compound	space group	method	volume [Å3/atom]
Ga₄Al₂As₃P₃	P3m1	PET-OMAD-S (machine-learned potential)	21.5